First-principles data

Task: estimate the r2SCAN with the gap of HSE06, with independent particles result for double perovskite Ba2CaTeO6.
Answer: largest principal refractive index in the long-wavelength limit 1.88 and single-oscillator energy E_0 11.0 eV

Q: What does r2SCAN with the gap of HSE06, with independent particles give for lutetium pyrosilicate (space group #12)?
A: The largest principal refractive index in the long-wavelength limit is 1.75 and the single-oscillator energy E_0 is 12.6 eV.

Task: estimate the r2SCAN with the gap of HSE06, with independent particles result for Ag3PS4 (space group Pmn21).
Answer: largest principal refractive index in the long-wavelength limit 2.51 and single-oscillator energy E_0 5.9 eV

Task: estimate the r2SCAN with the gap of HSE06, with independent particles result for chalcopyrite lithium indium sulfide.
Answer: largest principal refractive index in the long-wavelength limit 2.17 and single-oscillator energy E_0 6.6 eV

Task: estimate the r2SCAN with the gap of HSE06, with independent particles result for Ba3Y4O9 (space group #155).
Answer: largest principal refractive index in the long-wavelength limit 1.94 and single-oscillator energy E_0 9.3 eV